Computed values

| Formula | Space group | System | Functional | Remark | Result |
|---|---|---|---|---|---|
| SiGe(110)/gadolinium oxide (110) interface | - | - | r2SCAN+rVV10 with HSE06 band edges | 4f levels left out | valence band discontinuity ΔEv (positive if higher in SiGe) 3.45 eV; conduction band discontinuity ΔEc (positive if higher in SiGe) -0.93 eV |
| monoclinic CaAl4Si2O10(OH)2 | Cc | - | r2SCAN | - | electron occupation of the 2p subshell per oxygen atom 5.2; centre of gravity of the occupied O 2p states with respect to the top of the valence band -2.85 eV |
| triclinic Ga3NPBi | P1 | - | HSE06 | - | theoretical band gap Eg 0.0 eV |
| monoclinic Y6Ge2As3Te | C2/m | - | r2SCAN+rVV10 | - | real part of the dielectric constant at a wavelength of 633 nm 4.6; imaginary part of the dielectric function at 633 nm 8.9 |
| tetragonal SrAu2Te2 | I41/amd | - | r2SCAN+rVV10 shifted to the HSE06 gap | - | theoretical offset of the absorption onset above the band gap 0.12 eV; direct-transition absorption onset at α = 10 × 10⁴ cm⁻¹ 3.03 eV; α_dir(589 nm) 1.2 per μm; ideal PCE at 0.5 μm absorber thickness (direct transitions only) 19.3 % |
| amorphous Zr/Y-doped HfO2 (18 cation % Zr and 6 cation % Y) | - | - | r2SCAN | a learned potential made the glass | dielectric constant κ (static) 20.716 |
| yttrium orthosilicate (20-1) on niobium pentoxide (001) | - | - | r2SCAN+rVV10 | - | interfacial work of separation 1.71 J m⁻²; smallest cross-interface atomic separation 1.95 angstrom; interfacial dipole shift -1.47 eV |
| monoclinic indium gallium zinc oxide | P2/m | (Sn_Ga + Va_Ga) complex, chemically ordered alloy | r2SCAN | v_Ga can rearrange into a lower defect | association energy (positive = bound) for (Sn_Ga–Va_Ga)^2- formed from Sn_Ga^+ + Va_Ga^3- 1.42 eV |
| KFeMo2O8 | P-3m1 | - | r2SCAN+U | - | average net Bader charge per K atom 0.89 e; average net Bader charge per Fe atom 2.06 e; average net Bader charge per Mo atom 2.78 e; average net Bader charge per O atom -1.06 e |
| monoclinic FrCdI3(0 0 1) slab | C2/m | 18.2-Å-thick slab | PBEsol | - | surface energy σ 0.0 J m⁻² |
| molybdenum(110) on copper tantalum sulfide (110) | - | - | r2SCAN+rVV10 | - | smallest cross-interface atomic separation 2.37 angstrom; interfacial dipole shift -1.23 eV |
| SrPt4B | P6/mmm | - | r2SCAN | - | EFG asymmetry parameter η at the B site 0.00 |